Task: estimate the PET-OMat-S+D3(BJ) (machine-learned potential) result for cubic TlRhVLi (space group F-43m, cubic).
Answer: conventional cell volume (Z = 4) 236.0 Å³

Q: What does LDA give for cubic RuSi2 (space group Fm-3m, cubic)?
A: The volume of the unit cell (Z = 4) is 175.8 Å³.

Task: estimate the r2SCAN+rVV10 result for monoclinic Th2PbK2Te6 (space group C2/m, monoclinic).
Answer: conventional cell volume 885.3 Å³ and number of atoms in the cell 22

Q: What does PBE0 give for KZn4(BO3)3 (space group P2/c)?
A: The unit cell volume is 440.6 Å³, the number of atoms in the cell is 34 and the volume per atom is 12.96 Å³.

Task: estimate the PET-MAD-S 1.6 (machine-learned potential) result for trigonal Cd2SSe (space group P3m1, trigonal).
Answer: cell volume 216.3 Å³ and number of formula units Z 2

Task: estimate the HSE06 result for hexagonal AlInSiO4 (space group P63, hexagonal).
Answer: unit cell volume (14 atoms) 213.5 Å³

Q: What does r2SCAN give for rhombohedral TeO3 (space group R-3c, rhombohedral)?
A: The unit cell volume (hexagonal axes, 24 atoms) is 277.0 Å³ and the volume per atom is 11.54 Å³.

Q: What does MS2 give for Heusler SnNi2Lu (space group Fm-3m, cubic)?
A: The cell volume is 249.0 Å³ and the number of formula units Z is 4.

Q: What does r2SCAN give for cubic Tl4Sb4O13 (space group F-43m, cubic)?
A: The unit cell volume is 1176 Å³ and the number of atoms in the cell is 84.

Q: What does SevenNet-0+D3(BJ) (machine-learned potential) give for FeSi-type OsSi (space group P213, cubic)?
A: The volume of the conventional unit cell (8 atoms) is 103.2 Å³.

Task: estimate the r2SCAN result for tetragonal Sn4PbSeTe4 (space group I4mm, tetragonal).
Answer: unit cell volume (20 atoms) 646.4 Å³ and volume per atom 32.32 Å³

Task: estimate the PBE result for orthorhombic Pt2SrBaSb6 (space group Amm2, orthorhombic).
Answer: unit cell volume 564.1 Å³ and number of atoms in the cell 20

Task: estimate the PBEsol result for cubic Sc3Li (space group Pm-3m, cubic).
Answer: conventional cell volume (Z = 1) 89.54 Å³

Q: What does r2SCAN+rVV10 give for tetragonal WO3 (space group P4/nmm, tetragonal)?
A: The cell volume V is 110.9 Å³, the number of atoms in the cell is 8 and the volume per atom is 13.87 Å³.

Q: What does r2SCAN give for orthorhombic Li2SiS3 (space group Cmc21, orthorhombic)?
A: The volume of the conventional unit cell (Z = 4) is 472.7 Å³ and the volume per atom is 19.70 Å³.

Task: estimate the HSE06 result for YVO3 (space group Pnma).
Answer: conventional cell volume 223.8 Å³, number of atoms in the cell 20 and volume per atom 11.19 Å³

Task: estimate the PBEsol result for orthorhombic SrGe2Se3 (space group Immm, orthorhombic).
Answer: volume of the unit cell 294.9 Å³ and number of atoms in the cell 12

Q: What does LDA give for YAlCO (space group P63mc)?
A: The volume of the conventional unit cell is 102.5 Å³ and the number of formula units Z is 2.

Q: What does r2SCAN give for tetragonal Os7Re2Ti8Si2 (space group I4/mmm, tetragonal)?
A: The conventional cell volume (Z = 2) is 546.8 Å³.

Q: What does r2SCAN give for rhombohedral GeSn9 (space group R3m, rhombohedral)?
A: The cell volume V (hexagonal axes) is 1023 Å³ and the number of formula units Z is 3.

Task: estimate the r2SCAN result for orthorhombic GaIrSc (space group Pnma, orthorhombic).
Answer: cell volume V 203.5 Å³, number of atoms in the cell 12 and volume per atom 16.96 Å³

Q: What does r2SCAN give for orthorhombic Ni5Mn2Si (space group Pbam, orthorhombic)?
A: The unit cell volume is 180.8 Å³ and the number of atoms in the cell is 16.

Q: What does r2SCAN give for Ti2NbCN2 (space group P63mc)?
A: The volume of the conventional unit cell is 242.2 Å³ and the number of formula units Z is 4.

Task: estimate the PBE result for orthorhombic NbKO3 (space group Amm2, orthorhombic).
Answer: volume of the conventional unit cell 134.3 Å³ and number of formula units Z 2

Task: estimate the optB88-vdW result for rock-salt VC (space group Fm-3m, cubic).
Answer: volume of the unit cell (Z = 4) 72.41 Å³

Q: What does r2SCAN+rVV10 give for triclinic Al3BiTe6 (space group P-1, triclinic)?
A: The unit-cell volume (20 atoms) is 700.2 Å³ and the volume per atom is 35.01 Å³.

Task: estimate the PET-MAD-S 1.6 (machine-learned potential) result for orthorhombic GaZnTiAl (space group Pmmm, orthorhombic).
Answer: cell volume V 59.75 Å³ and number of formula units Z 1

Q: What does r2SCAN give for orthorhombic AlIn2Li2Ge2As (space group Imm2, orthorhombic)?
A: The unit-cell volume is 345.9 Å³, the number of formula units Z is 2 and the volume per atom is 21.62 Å³.

Task: estimate the PBE result for cubic Ir6Ca2B (space group Fm-3m, cubic).
Answer: volume of the unit cell (Z = 4) 554.4 Å³

Task: estimate the r2SCAN result for cubic GaZnCoPt (space group F-43m, cubic) (remark: not the ground state).
Answer: conventional cell volume (Z = 4) 214.1 Å³

Task: estimate the PET-OMat-S (machine-learned potential) result for CdHg3Te4 (space group Amm2).
Answer: cell volume V (16 atoms) 590.3 Å³

Q: What does PBEsol give for trigonal BaSi2 (space group P-3m1)?
A: The unit cell volume is 73.32 Å³ and the number of atoms in the cell is 3.